{"formula": "RbPbNbO4", "sg": "P2_1/m", "xc": "r²SCAN", "electron density of states mass [m_e]": 3.3, "effective density of conduction states at 300 K [per cm³]": 1.5e+20, "distance to the next conduction band [eV]": 0.38, "hole mass [m_e]": 3.4, "hole density of states mass [m_e]": 4.5, "effective density of valence states at 300 K [per cm³]": 2.4e+20}
{"formula": "K3Bi3SnS8", "sg": "R-3m", "xc": "r²SCAN+rVV10", "electron density of states mass [m_e]": 0.53, "effective density of conduction states at 300 K [per cm³]": 9.8e+18, "distance to the next conduction band [eV]": 0.49, "hole mass [m_e]": 2.0, "hole density of states mass [m_e]": 8.4, "effective density of valence states at 300 K [per cm³]": 6.1e+20}
{"formula": "Na3V(BO3)(PO4)", "sg": "P2_1/m", "xc": "r²SCAN+U", "electron density of states mass [m_e]": 13, "effective density of conduction states at 300 K [per cm³]": 1.2e+21, "distance to the next conduction band of its spin [eV]": 0.00, "distance to the conduction bottom of the other spin [eV]": 1.21, "hole mass [m_e]": 10, "hole density of states mass [m_e]": 7.4}
{"formula": "FrHoCdSe3", "sg": "Cmcm", "xc": "r²SCAN+rVV10", "electron density of states mass [m_e]": 0.25, "effective density of conduction states at 300 K [per cm³]": 3.2e+18, "distance to the next conduction band [eV]": 0.24, "hole mass [m_e]": 0.79, "hole density of states mass [m_e]": 1.2, "effective density of valence states at 300 K [per cm³]": 3.4e+19}
{"formula": "Sr4SiAs4", "sg": "P-43n", "xc": "r²SCAN+rVV10", "electron density of states mass [m_e]": 2.3, "effective density of conduction states at 300 K [per cm³]": 8.9e+19, "distance to the next conduction band [eV]": 0.00, "hole mass [m_e]": 1.3, "hole density of states mass [m_e]": 2.6, "effective density of valence states at 300 K [per cm³]": 1e+20}
{"formula": "Ba2PrUO6", "sg": "I4/m", "xc": "r²SCAN+U", "electron density of states mass [m_e]": 5.0, "effective density of conduction states at 300 K [per cm³]": 2.8e+20, "distance to the next conduction band of its spin [eV]": 0.08, "hole density of states mass [m_e]": 34, "effective density of valence states at 300 K [per cm³]": 5e+21, "distance to the next valence band of its spin [eV]": 1.39}
{"formula": "CuP4S3I", "sg": "Cmce", "xc": "r²SCAN+rVV10", "electron density of states mass [m_e]": 2.8, "effective density of conduction states at 300 K [per cm³]": 1.2e+20, "distance to the next conduction band [eV]": 0.23, "hole mass [m_e]": 1.8, "hole density of states mass [m_e]": 1.8, "effective density of valence states at 300 K [per cm³]": 6.2e+19}
{"formula": "Cs5InCl6", "sg": "C2/m", "xc": "r²SCAN+rVV10", "electron density of states mass [m_e]": 1.9, "effective density of conduction states at 300 K [per cm³]": 6.8e+19, "distance to the next conduction band [eV]": 0.13, "hole mass [m_e]": 9.0, "hole density of states mass [m_e]": 12, "effective density of valence states at 300 K [per cm³]": 9.9e+20}